Simulation summary

Formula  Symmetry  Case  Method  Bulk modulus [GPa]  lab value
PbTi$_{3}$O$_{7}$  P2$_{1}$/m  -  DFT-r2SCAN  151  -
Pr$_{3}$Cu$_{2}$Al$_{3}$  Cmcm  -  DFT-r2SCAN  59  -
chalcopyrite MgSiAs$_{2}$  I$\bar{4}$2d  -  DFT-PBEsol  63  -
NbPd$_{2}$Pt$_{2}$  C2/m  -  DFT-r2SCAN  235  -
Ga$_{2}$Al$_{3}$Sb$_{3}$Te$_{3}$  P1  -  r2SCAN+rVV10  42  -
WPd$_{4}$  R$\bar{3}$m  -  DFT-PBEsol  225  -
ZrMo$_{2}$N  P4/nmm  -  PET-OMAD-S (machine-learned potential)  247  -
BaNi$_{2}$Al$_{5}$  Immm  -  DFT-r2SCAN  74  -
CaLaAuGe  F-43m  -  DFT-r2SCAN  62  -
Gd$_{6}$TeO$_{12}$  R$\bar{3}$  -  DFT-PBEsol  147  -
Zn2Pb2Bi3As  C2  -  DFT-PBEsol  39  -
KNaPb2Cl6  R3  -  r2SCAN+rVV10  24  -
HfTaSn  I4/mmm  -  DFT-r2SCAN  142  -
RbTmS$_{2}$  R$\bar{3}$m  -  r2SCAN+rVV10  51  -
ZrPdCuGa  F$\bar{4}$3m  -  DFT-r2SCAN  152  -
Zr$_{2}$RuNiBi$_{2}$  I$\bar{4}$2d  -  DFT-r2SCAN  127  -
BaO  P6$_{3}$/mmc  -  r2SCAN+rVV10  63  BaO (Fm-3m): bulk modulus 68.5 GPa
SrCaPd$_{4}$  F$\bar{4}$3m  -  DFT-r2SCAN  97  -
Mo2NbW5  Cmmm  on the lattice of Ta2NbW5  DFT-PBEsol  260  -
C$_{36}$H$_{34}$N$_{2}$NiO$_{6}$  P$\bar{1}$  -  r2SCAN+rVV10  15  -
ThNiCuSi$_{2}$  I$\bar{4}$m2  -  DFT-PBEsol  156  -
Ba2Pd4ZnGa3  P-4m2  -  DFT-r2SCAN  75  -
Zr$_{2}$FeZn  P4/mmm  -  DFT-PBEsol  132  -
Li$_{2}$CaI$_{4}$  P4$_{1}$22  -  DFT-r2SCAN  17  -